First-principles data

| crystal | symmetry | system | functional | remark | specific surface energy [J m⁻²] |
|---|---|---|---|---|---|
| AcTcGe$_{3}$(100) | Pm-3n | - | r2SCAN meta-GGA | - | 1.0 |
| Mo$_{2}$CrRuN$_{4}$(11-20) | P3m1 | 7.0 Å thick | HSE06 hybrid DFT | doubtful: it includes the strain energy of another functional's geometry | 2.1 |
| Sc$_{5}$In$_{4}$Ga(101) | P4/mmm | 9.4 Å thick | SevenNet-0 (machine-learned potential) | - | 1.2 |
| CeNiGe$_{2}$(001) | Cmcm | CeNiGe$_{2}$-terminated, with CeNiGe$_{2}$ beneath | r2SCAN meta-GGA | - | 1.1 |
| Ag$_{3}$PSe$_{4}$(100) | Pmn2$_{1}$ | 3.9 Å thick | DFT (PBEsol) | - | 0.5 |
| TiW(010) | Cmmm | - | r2SCAN meta-GGA | - | 2.6 |
| orthorhombic Mg2PbN (041) surface | Cmcm | - | r2SCAN meta-GGA | perhaps lowered by a distortion | 0.6 |
| MgIrO$_{4}$(110) | P2/c | - | r2SCAN meta-GGA | - | 0.9 |
| V$_{3}$Be$_{2}$Si(041) | Cmcm | - | r2SCAN meta-GGA | - | 3.0 |
| WAl$_{3}$(131) | C2/m | - | r2SCAN meta-GGA | - | 1.5 |
| Ti$_{2}$Ge(001) | I4/mmm | 7.1 Å thick | LDA (VWN) | doubtful: it includes the strain energy of another functional's geometry | 1.8 |
| LiZnP | F-43m | (211) surface | r2SCAN+rVV10 | - | 1.0 |
| ScNbMn$_{4}$(02-21) | R3m | - | r2SCAN+rVV10 | - | 2.0 |
| La$_{2}$ZnO$_{4}$(010) | C2/m | La$_{2}$ZnO$_{4}$-terminated, with La$_{2}$ZnO$_{4}$ beneath | r2SCAN meta-GGA | - | 0.8 |
| mu-Nb6Fe7 | R-3m | (10-11) surface | r2SCAN meta-GGA | - | 2.7 |
| Cs$_{4}$K$_{2}$Ti$_{2}$O$_{7}$(10-1) | P2$_{1}$/c | - | r2SCAN meta-GGA | - | 0.3 |
| MgNiTe2 | P-3m1 | (10-11) surface | r2SCAN meta-GGA | - | 0.4 |
| Zn$_{2}$CrN$_{3}$(110) | Cmc2$_{1}$ | - | r2SCAN meta-GGA | - | 1.6 |
| InSiS3 | P1 | (1-10) surface | r2SCAN meta-GGA | - | 0.4 |
| TaMo(210) | Pm-3m | - | r2SCAN+rVV10 | - | 3.6 |
| MnFe$_{7}$(100) | I4/mmm | - | r2SCAN meta-GGA | - | 2.3 |
| ScCrO$_{3}$(121) | Pnma | - | r2SCAN+U | - | 1.7 |
| zircon ScVO$_{4}$(101) | - | Sc-terminated, with 2 O beneath | r2SCAN meta-GGA | - | 0.8 |
| In$_{5}$SnSb$_{3}$Te(2-10) | P1 | - | r2SCAN+rVV10 | - | 0.5 |